First-principles data

r2SCAN predicts that a-W0.71Al0.29 (remark: a learned potential made the glass; some cells are partly ordered; not converged) has a Seebeck coefficient α (T = 300 K) of 1.2 μV/K.

r2SCAN predicts that a-W0.61Zr0.13Ti0.09Si0.17 (remark: a learned potential made the glass; not converged) has a Seebeck coefficient α (T = 300 K) of -2.0 μV/K.

r2SCAN gives amorphous Mo44B40N10W6 (remark: a learned potential made the glass; not converged) a Seebeck coefficient α (T = 300 K) of -2.6 μV/K.